Calculated properties

According to r2SCAN meta-GGA, Cu₄PdS₄ (I4̄2m, #121) has an interband ε_2 at 0.5 eV of 86, an interband ε_2 at 0.75 eV of 46, an interband ε_2 at 1 eV of 25, an interband ε_2 at 1.25 eV of 11, an interband ε_2 at 1.5 eV of 5.2 and an interband ε_2 at 2 eV of 3.2.
According to r2SCAN meta-GGA, NiZr₅ (P4/mmm, #123) (remark: metallic, and in good metals electrons carry most of the heat) has a K/μ of 2.62, a speed of longitudinal sound waves of 4.78 km/s, a shear sound velocity of 2.40 km/s, an average sound velocity of 2.69 km/s, a θ_D of 291 K and a lower limit of lattice thermal conductivity of 0.70 W m⁻¹ K⁻¹.
According to DFT (PBEsol), CaScCuTe3 (Cmcm) has an E_f of -1.07 eV per atom.
At the r2SCAN+rVV10 level, I₄Ra₄Sn (C2/m, #12) shows an average partial charge on radium by Bader partitioning of 1.38 e, an average partial charge on tin by Bader partitioning of -2.19 e and an average partial charge on iodine by Bader partitioning of -0.83 e.
According to r2SCAN+D3(BJ), ZrTaSTe3 (P3m1) has a volume of 26.6 Å3/atom.
At the r2SCAN meta-GGA level, LiSrAgGeS4 (I-4) shows an electric field gradient V_zz at Sr of -1.27 ×10²¹ V/m², a Sr-site field-gradient asymmetry parameter of 0.00, an absolute value of the nuclear quadrupole coupling constant of strontium of 9.36 MHz, a highest Sr NQR frequency of 1.56 MHz, an electric field gradient V_zz at Ge of 1.06 ×10²¹ V/m² and a Ge-site field-gradient asymmetry parameter of 0.00.
At the DFT (PBEsol) level, Au₂TeY₂ (Amm2, #38) shows a N(E) within ~0.4 eV of E_F of 0.831 states/eV per atom and a highest Γ-point phonon frequency of the simulation cell of 185.0 cm-1.
According to r2SCAN meta-GGA, Ac₂Hg₃O₆ (C2/m, #12) has an energy above the convex hull of 0.0 meV/atom, a cohesive energy (E_coh) of 4.24 eV per atom, a D_calc of 9.08 g/cm³ and a formation enthalpy with spin-orbit coupling of -1.938 eV per atom.
According to r2SCAN with HSE06 band edges, an O monovacancy in NaO₂Pr (I4₁/amd, #141) (in the growth that favours it most) (remark: further charges may be stable) has a formation energy in the +2 charge state with the Fermi level at the valence band maximum of -4.38 eV, a formation energy in the +1 charge state with the Fermi level at the valence band maximum of -2.02 eV and a formation energy in the 0 charge state with the Fermi level at the valence band maximum of 1.67 eV.
According to r2SCAN meta-GGA, InIr₂Sc₃ (P4/mmm, #123) has an electric field gradient V_zz at In of -9.47 ×10²¹ V/m², an In-site field-gradient asymmetry parameter of 0.00, an absolute value of the nuclear quadrupole coupling constant of indium of 177 MHz and a highest In NQR frequency of 29.5 MHz.
According to r2SCAN+rVV10, BiPb₃Pt (P4₂/mnm, #136) has a volume of 27.0 Å3/atom.
According to r2SCAN meta-GGA, Ag₉CaLa₂ (R3̄m, #166) has a shortest Ag–Ag bond length of 2.82 Å, a shortest Ca–Ag bond length of 3.28 Å and a shortest La–Ag bond length of 3.32 Å.
At the r2SCAN+rVV10 level, AuI₆InRb₂ (P1, #1) shows a shortest Au–I bond length of 2.56 Å, a shortest In–I bond length of 2.72 Å and a shortest Rb–I bond length of 3.55 Å.
According to r2SCAN meta-GGA, CdTe₄Zn₃ (P3m1, #156) has a min. optical phonon freq. at Γ (imag. as negative) of 29.03 cm-1, a directionally averaged lattice thermal conductivity κ_L at room temperature of 6.221 W m⁻¹ K⁻¹, a basal-plane (⊥ c) lattice thermal conductivity at room temperature of 6.878 W m⁻¹ K⁻¹, a c-axis phonon thermal conductivity κ_ph at room temperature of 4.907 W m⁻¹ K⁻¹ and an average lattice thermal conductivity of the isotopically pure crystal at room temperature of 6.392 W m⁻¹ K⁻¹.
According to r2SCAN meta-GGA, Ti5Ru6Al (Immm) has an elastic stiffness C11 of 377 GPa, an elastic stiffness C12 of 127 GPa, an elastic stiffness C13 of 185 GPa, an elastic stiffness C22 of 434 GPa, an elastic stiffness C23 of 127 GPa and an elastic stiffness C33 of 378 GPa.
At the HSE06 hybrid DFT level, MgS₃Se₃Zn₅ (P3m1, #156) shows a computed lowest direct band-gap energy E_dir of 2.620 eV.